First-principles data

## baddeleyite-type HfO$_{2}$, Si$_{\mathrm{Hf}}$-Sr$_{\mathrm{Hf}}$
hybrid DFT (HSE06) results
remark: the host may rearrange around Si_Hf–Sr_Hf(+1); a lower state of Si_Hf–Sr_Hf(+1) may be missing; the host may rearrange around Sr_Hf(0)
binding energy (positive if they attract) (Si_Hf(+1) + Sr_Hf(0) → Si_Hf–Sr_Hf(+1)): 1.63 eV